{"compound": "Ag (001)/β-silicon nitride-structured Si3N4 (0001)", "method": "r2SCAN+rVV10", "interfacial distance [Å]": 1.88}
{"compound": "Ag (001)/Li3PO4 (110)", "method": "r2SCAN+rVV10", "interfacial distance [Å]": 2.43}
{"compound": "Ag (111)/ScN (001)", "method": "r2SCAN+rVV10", "interfacial distance [Å]": 2.77}
{"compound": "Rh(111) on Pb-ended PbTiO3(100) (tetragonal perovskite structure)", "method": "r2SCAN+rVV10", "interfacial distance [Å]": 2.29}
{"compound": "TiN (001)/SrHfO3 (001)", "method": "r2SCAN+rVV10", "interfacial distance [Å]": 2.07}
{"compound": "Ag(001) on AlF3(10−10) (rhombohedral trifluoride structure)", "method": "r2SCAN+rVV10", "interfacial distance [Å]": 2.48}
{"compound": "Ga (010)/Nb2O5 (111)", "method": "r2SCAN+rVV10", "interfacial distance [Å]": 1.64}
{"compound": "Ru (0001)/C54-structured TiSi2 (010)", "method": "r2SCAN+rVV10", "interfacial distance [Å]": 1.80}
{"compound": "Na(110) on NbN(110) (rock salt structure)", "method": "r2SCAN+rVV10", "interfacial distance [Å]": 1.83}
{"compound": "Al3Sc (111)/corundum-structured Al2O3 (11−20)", "method": "r2SCAN+rVV10", "interfacial distance [Å]": 1.70}
{"compound": "RuAl (110)/corundum-structured Al2O3 (0001)", "method": "r2SCAN+rVV10", "interfacial distance [Å]": 2.02}
{"compound": "Ru (0001)/LaGaO3 (120)", "method": "r2SCAN+rVV10", "remark": "the interface didn't stay intact", "interfacial distance [Å]": 1.40}
{"compound": "Rh (001)/ZnF2 (100)", "method": "r2SCAN+rVV10", "interfacial distance [Å]": 1.73}
{"compound": "Sb (0001)/PbWO4 (001)", "method": "r2SCAN+rVV10", "interfacial distance [Å]": 2.74}
{"compound": "monolayer WS2 on TaN(100)", "method": "r2SCAN+rVV10", "interlayer distance [Å]": 2.711, "work function Φ of the contact [eV]": 3.129, "change in E_vac after adding the 2D layer [eV]": 1.080}
{"compound": "Cr (110)/PbF2 (111)", "method": "r2SCAN+rVV10", "interfacial distance [Å]": 1.58}